At the r²SCAN+U level, tetragonal MnHfSnO₆ (space group No. 102) shows a highest phonon frequency of 788 cm-1, a mean phonon frequency of 386 cm-1, a Debye temperature of the mean phonon frequency of 740 K, a widest phonon gap of 32 cm-1, a zero point energy of 71.7 meV/atom and an isochoric specific heat at 298 K of 0.370 J/(g K).
At the HSE06 + SOC level, Al0.3125Ga0.6875N/AlN on Al0.4375Ga0.5625N(0001) shows an electron barrier from the first layer into the second of 1.02 eV, a theoretical first layer's gap of 3.90 eV and a theoretical second layer's gap of 5.32 eV.